Calculations on trigonal TlScS2 [P3m1] with r2SCAN+rVV10 yield a unit cell volume (Z = 1) of 98.92 Å³.
Calculations on orthorhombic SrSnS3 [Pnma] with DFT (PBEsol) yield a cell volume of 443.7 Å³ and a number of formula units Z of 4.
Calculations on orthorhombic AlSI [Pca21] with r2SCAN meta-GGA yield a unit-cell volume (12 atoms) of 390.8 Å³ and a volume per atom of 32.57 Å³.
Calculations on tetragonal BaCeAu4Ge4 [P4mm] with r2SCAN meta-GGA yield a unit cell volume (Z = 1) of 217.3 Å³.
Calculations on tetragonal SrRh2P2 [I4/mmm] with DFT (PBEsol) yield a unit cell volume of 178.2 Å³ and a number of atoms in the cell of 10.
With r2SCAN meta-GGA, we obtain for cubic PbSrTi2O6 [Fm-3m] a unit cell volume (Z = 4) of 482.5 Å³ and a volume per atom of 12.06 Å³.
With PET-OMat-S (machine-learned potential), we obtain for orthorhombic Ga2SbAs [Pmn21] a unit cell volume of 214.2 Å³ and a number of atoms in the cell of 8.
Calculations on AgCo [R-3m] with DFT (PBE) yield a conventional cell volume (hexagonal axes, 6 atoms) of 87.32 Å³.
Calculations on rhombohedral Pb4CdSTe4 [R3m] with DFT (PBEsol) yield a conventional cell volume (hexagonal axes) of 911.4 Å³ and a number of atoms in the cell of 30.
With DFT (PBE), we obtain for SrCa3Sc2Ru2O12 [R3] a conventional cell volume (hexagonal axes) of 748.4 Å³ and a number of formula units Z of 3.
Calculations on Na2CuSbS4 [I-42m] with HSEsol yield a conventional cell volume (16 atoms) of 382.3 Å³.
Calculations on tetragonal YMn2Pd9 [P4/mmm] with r2SCAN meta-GGA yield a volume of the unit cell of 187.7 Å³ and a number of atoms in the cell of 12.